Simulation summary

C4 Sn3 Ti1 in P3m1
functional: PET-OMAD-S (machine-learned potential)
formation energy: 0.56 eV/atom

Ag1 Cu1 Sc2 Se4 in Cm
functional: r2SCAN meta-GGA
shortest distance from Se to its first shell of neighbours: 2.463 Å
longest distance from Se to its first shell of neighbours: 2.815 Å

defect chalcopyrite CdAl2Te4 in I-4, Al vacancy, site 2b at 0 0 0.5
functional: r2SCAN+rVV10 with HSE06 band edges
remark: further charges may be stable
unpaired electrons (charge +3): 0.00
unpaired electrons (charge +2): 1
unpaired electrons (charge 0): 1
unpaired electrons (charge -1): 2
unpaired electrons (charge -2): 1
unpaired electrons (charge -3): 0.00

Ca1 F6 Na1 Sc1 in P3
functional: HSE06+BSE
binding energy of the lowest direct exciton: 2.314 eV
energy of the lowest bright exciton: 7.007 eV
refractive index at 589 nm with excitons: 1.635

O6 Ra2 Te1 Zn1 in Fm-3m
functional: r2SCAN shifted to the HSE06 gap
refractive index at long wavelengths: 2.04
electronic permittivity: 4.18
refractive index at 589 nm: 2.12
onset of direct absorption at 1 per μm: 2.58 eV
calculated onset above band gap: 0.34 eV
onset of direct absorption at 10 per μm: 5.06 eV

SrPb3Se4 in Cmmm
functional: mBJ
remark: doubtful
electron effective mass: 0.20 m_e

δ-GaSe in P63mc, +2% uniaxial strain along [1-100]
functional: rVV10
energy relative to the unstrained cell: 2.424 meV/atom
uniaxial stress, positive in tension: 1.510 GPa

Cl9 Fe2 Rb3 in P-3m1
functional: r2SCAN+U+rVV10
mean Bader basin volume (Rb): 26.2 Å³
mean Bader basin volume (Fe): 9.3 Å³
mean Bader basin volume (Cl): 28.7 Å³

Fe14CoGa in Cmmm
functional: WC
calculated band gap: 0.00 eV

LuTa7O19 in P-6c2
functional: r2SCAN meta-GGA
remark: signs depend on the cell's orientation
Pockels coefficient (r22): -0.09 pm/V

Cs2Na3LiP2 in Pm
functional: HSE06 hybrid DFT
calculated band gap: 1.09 eV

Eu1 O8 Tl1 W2 in C2/c
functional: r2SCAN meta-GGA
magnetisation: 0.43 T

orthorhombic Zr<sub>2</sub>WO<sub>4</sub>(PO<sub>4</sub>)<sub>2</sub>, O self-interstitial, at the defect's most favorable μ limit
functional: r2SCAN with HSE06 band edges
formation energy with Fermi level in mid gap: 2.58 eV

Cd2Hg2SeTe3 in Amm2, neutral Se-on-Hg antisite, 32-atom cell, from the pure elements
functional: MACE-MPA-0 (machine-learned potential)
formation energy: 1.30 eV

Mo (110) on TiAl-terminated Ti<sub>3</sub>AlN (001)
functional: r2SCAN+rVV10
remark: this method failed its lab check
work of separation: 4.06 J/m²
work of adhesion (at most twice the metal's surface energy): 4.06 J/m²
contact angle: 78 degrees

B2 Ru5 Sc1 Zr2 in P4/mbm
functional: r2SCAN meta-GGA
formation energy: -0.64 eV/atom

Cs1 Mn1 Na1 S3 in Cmcm
functional: r2SCAN+rVV10
magnetisation: 0.23 T
spin polarisation at Fermi level: 100 %

Co2 Fe5 in I4/mmm
functional: r2SCAN meta-GGA
plasma frequency: 6.05 eV
rms Fermi velocity: 6.86 ×10⁵ m/s
resistivity times mean free path: 11.5 ×10⁻¹⁶ Ω m²
lowest plasma frequency: 6.00 eV
highest plasma frequency: 6.15 eV
resistivity times mean free path along best axis: 10.8 ×10⁻¹⁶ Ω m²

C<sub>5</sub>H<sub>7</sub>O<sub>2</sub>Tl in Iba2, electrons in the conduction band
functional: HSE06 + spin-orbit coupling
highest power factor over relaxation time (300 K): 6.0 ×10¹⁰ W/(m K² s)
highest power factor over relaxation time (600 K): 12 ×10¹⁰ W/(m K² s)
highest power factor over relaxation time (900 K): 15 ×10¹⁰ W/(m K² s)

Mg1 O6 Pt1 Sb1 in P-31c
functional: r2SCAN meta-GGA
log moment slope with log volume: 0.09
hydrostatic bulk modulus: 125 GPa

CuScZrSe4 in Imma, holes
functional: r2SCAN + spin-orbit coupling
remark: The undoped crystal's own electrons and holes change the coefficient by 10 μV/K or more up to 10¹⁹ per cm³ at 300 K, up to 10²⁰ at 600 K and up to 10²⁰ at 900 K, and the second set's often at heavier doping and lower temperature too. Those values, of which some even have their sign reversed, hang on the overlap, and on giving electrons and holes the same relaxation time. r2SCAN can close a real gap. HSE06 gives these bands a gap of 0.31 eV
highest power factor over relaxation time (300 K): 5.9 ×10¹⁰ W/(m K² s)
highest power factor over relaxation time (600 K): 21 ×10¹⁰ W/(m K² s)
highest power factor over relaxation time (900 K): 37 ×10¹⁰ W/(m K² s)

Al1 Ba1 Sb1 Se4 in P2<sub>1</sub>/m
functional: r2SCAN+rVV10
mean Bader basin volume (Ba): 28.4 Å³
mean Bader basin volume (Al): 5.8 Å³
mean Bader basin volume (Sb): 24.9 Å³
mean Bader basin volume (Se): 36.8 Å³

cubic spinel CaFe<sub>2</sub>O<sub>4</sub>
functional: r2SCAN+U
electron effective mass: 15.00 m_e

P3 Rb4 in Cmcm
functional: r2SCAN+rVV10 shifted to the HSE06 gap
refractive index at 589 nm (along a): 1.83
refractive index at 589 nm (along b): 2.42
refractive index at 589 nm (along c): 3.47

Fe3 Nb1 V2 in P4/mmm
functional: r2SCAN meta-GGA
states at the Fermi level per eV per atom of its element (Nb 4d): 0.75
states at the Fermi level per eV per atom of its element (V 3d): 0.61
states at the Fermi level per eV per atom of its element (Fe 3d): 0.61

In2 S3 Si1 in P-1, electrons in the conduction band
functional: HSE06 + spin-orbit coupling
Seebeck coefficient at 300 K (doping 1e+18 per cm³): -495 μV/K
Seebeck coefficient at 300 K (doping 1e+19 per cm³): -301 μV/K
Seebeck coefficient at 300 K (doping 1e+20 per cm³): -141 μV/K
Seebeck coefficient at 300 K (doping 1e+21 per cm³): -50 μV/K

Ag1 Cu1 Ge1 Mg1 O4 in I-4
functional: SevenNet-0 (machine-learned potential)
volume: 13.2 Å³/atom

NbB (010)/monoclinic HfO<sub>2</sub> (11-1) junction
functional: r2SCAN+rVV10
shortest distance across: 2.16 Å
interface dipole: 0.09 eV

thenardite-type Ag<sub>2</sub>SO<sub>4</sub>, hole-type charge carriers
functional: HSE06 + spin-orbit coupling
Seebeck coefficient at 600 K (doping 1e+18 per cm³): 766 μV/K
Seebeck coefficient at 600 K (doping 1e+19 per cm³): 568 μV/K
Seebeck coefficient at 600 K (doping 1e+20 per cm³): 370 μV/K
Seebeck coefficient at 600 K (doping 1e+21 per cm³): 178 μV/K

ordered Rb<sub>0.5</sub>Cs<sub>0.5</sub>ZnAs<sub>0.75</sub>P<sub>0.25</sub> in Cm
functional: HLE16
hole mass (harmonic mean over directions): 0.203 m_e

Se2 Ti1 in Pbcn, ε<sub>biax</sub> = -2.4% in the (001) plane
functional: PET-OMAD-S (machine-learned potential)
energy relative to the unstrained cell: 9.905 meV/atom
mean in-plane stress, positive in tension: -3.238 GPa

La1 Rh2 Y1 in P4/mmm
functional: r2SCAN meta-GGA
calculated band gap: 0.00 eV